Formula	Space group	Functional	Result
BiPt₂Y₂Sb	R3m	PET-OMat-S (machine-learned potential)	cell volume (hexagonal axes, 18 atoms) 446.8 Å³
Rb3HI2	P4/mmm	PBE+D3(BJ)	cell volume (Z = 1) 283.7 Å³; volume per atom 47.29 Å³
Ge₆SSe₃Te₂	C2/m	r2SCAN meta-GGA	cell volume (Z = 2) 560.1 Å³; volume per atom 23.34 Å³
Mg4TaPN6	Cm	PET-OMAD-S (machine-learned potential)	cell volume (Z = 2) 289.8 Å³